Calculated properties

formula & symmetry & method & net moment [μB per atom] \\
\hline
Mn2TeSe3 & P-3m1 & r2SCAN+rVV10 & 1.02 \\